Calculated properties

ThIrSi3 (I4mm), (100) surface, 4.2 Å film
functional: r2SCAN+D3(BJ)-ATM+SOC
vacuum work function: 4.43 eV